First-principles data

CaPtAl4 (Cmcm) was studied in DFT (r2SCAN), where its states at Fermi level with spin-orbit coupling equals 0.28 per eV per atom and its cohesive energy with spin-orbit coupling equals 4.26 eV/atom. trigonal potassium copper gold chloride (K₃CuAu₂Cl₉) (#164) was studied in r²SCAN+rVV10, where its states at Fermi level with spin-orbit coupling equals 0.17 per eV per atom. tetragonal intermetallic Pd₉PtGa₂ (#123) was studied in DFT (r2SCAN), where its states at Fermi level with spin-orbit coupling equals 0.89 per eV per atom. SrIr6In6 (Immm) was studied in DFT (r2SCAN), where its states at Fermi level with spin-orbit coupling equals 0.68 per eV per atom. tetragonal intermetallic Rh₅AuAl₄ (#123) was studied in DFT (r2SCAN), where its states at Fermi level with spin-orbit coupling equals 0.30 per eV per atom. Within r²SCAN+rVV10, monoclinic PdNTe (#14) is found to have a states at Fermi level with spin-orbit coupling of 0.27 per eV per atom. Within DFT (r2SCAN), tetragonal intermetallic TaPt₆Zn (#123) is found to have a states at Fermi level with spin-orbit coupling of 0.49 per eV per atom and a cohesive energy with spin-orbit coupling of 5.60 eV/atom. Within DFT (r2SCAN), rhombohedral silver hafnium sulfide (AgHf₄S₈) (#166) is found to have a states at Fermi level with spin-orbit coupling of 0.37 per eV per atom. CaYPt2Ga2 (P-3m1) was studied in DFT (r2SCAN), where its states at Fermi level with spin-orbit coupling equals 0.50 per eV per atom. Within DFT (r2SCAN), Ca2Ni3PtAs4 (P-4m2) is found to have a states at Fermi level with spin-orbit coupling of 0.50 per eV per atom. monoclinic intermetallic Ca₂IrSn₂ (#12) was studied in DFT (r2SCAN), where its states at Fermi level with spin-orbit coupling equals 0.52 per eV per atom. NbMn2Pt3 (P4/mmm) was studied in DFT (r2SCAN), where its states at Fermi level with spin-orbit coupling equals 0.25 per eV per atom and its cohesive energy with spin-orbit coupling equals 5.43 eV/atom. orthorhombic plutonium hafnium oxide (Pu₃HfO₇) (#63) was studied in DFT (r2SCAN), where its states at Fermi level with spin-orbit coupling equals 0.68 per eV per atom. orthorhombic intermetallic Zr₂Rh₅Sn (#55) was studied in DFT (r2SCAN), where its states at Fermi level with spin-orbit coupling equals 0.44 per eV per atom. Within DFT (r2SCAN), trigonal manganese platinum rhodium oxide (MnPtRhO₆) (#163) is found to have a states at Fermi level with spin-orbit coupling of 0.37 per eV per atom and a cohesive energy with spin-orbit coupling of 4.45 eV/atom. Within DFT (r2SCAN), Mg2Hg (Pnma) is found to have a states at Fermi level with spin-orbit coupling of 0.34 per eV per atom. LaWN3 (P4/mbm) was studied in DFT (r2SCAN), where its states at Fermi level with spin-orbit coupling equals 0.19 per eV per atom and its cohesive energy with spin-orbit coupling equals 6.32 eV/atom. Within DFT (r2SCAN), orthorhombic iridium indium boride (Ir₂InB) (#44) is found to have a states at Fermi level with spin-orbit coupling of 0.39 per eV per atom. Rb4Pu3SnTe8 (R-3m) was studied in r²SCAN+rVV10, where its states at Fermi level with spin-orbit coupling equals 0.65 per eV per atom. Rb2CaNp3O12 (C2/m) was studied in DFT (r2SCAN), where its states at Fermi level with spin-orbit coupling equals 0.53 per eV per atom. orthorhombic intermetallic Zr₆Ir₅Cu (#71) was studied in DFT (r2SCAN), where its states at Fermi level with spin-orbit coupling equals 0.83 per eV per atom and its cohesive energy with spin-orbit coupling equals 6.54 eV/atom. Within DFT (r2SCAN), tetragonal intermetallic Hf₂MnRu (#123) is found to have a states at Fermi level with spin-orbit coupling of 0.69 per eV per atom and a cohesive energy with spin-orbit coupling of 5.78 eV/atom. Within DFT (r2SCAN), orthorhombic intermetallic Ca₃Pd₃Sn (#63) is found to have a states at Fermi level with spin-orbit coupling of 0.51 per eV per atom. Within DFT (r2SCAN), tetragonal Li₂Mg₂NiPtSn₂ (#115) is found to have a states at Fermi level with spin-orbit coupling of 0.29 per eV per atom. Within DFT (r2SCAN), monoclinic intermetallic Cu₅Au₂Zn₄ (#12) is found to have a states at Fermi level with spin-orbit coupling of 0.28 per eV per atom. rhombohedral intermetallic Ca₃Ag₈Sn (#160) was studied in DFT (r2SCAN), where its states at Fermi level with spin-orbit coupling equals 0.31 per eV per atom. Within DFT (r2SCAN), tetragonal intermetallic Ta₂MoCo (#123) is found to have a states at Fermi level with spin-orbit coupling of 0.54 per eV per atom. Within DFT (r2SCAN), trigonal cerium thorium nitride (Ce₂ThN₃) (#164) is found to have a states at Fermi level with spin-orbit coupling of 0.75 per eV per atom. tetragonal intermetallic Sc₂OsTl (#123) was studied in DFT (r2SCAN), where its states at Fermi level with spin-orbit coupling equals 0.29 per eV per atom. Within DFT (r2SCAN), Mn2Co2IrPtGa2 (P-4m2) is found to have a states at Fermi level with spin-orbit coupling of 0.34 per eV per atom. tetragonal intermetallic Ba₅Rh₂Au (#140) was studied in DFT (r2SCAN), where its states at Fermi level with spin-orbit coupling equals 0.74 per eV per atom. Within DFT (r2SCAN), HfTa4Mn5 (P4/mmm) is found to have a states at Fermi level with spin-orbit coupling of 0.42 per eV per atom and a cohesive energy with spin-orbit coupling of 5.33 eV/atom.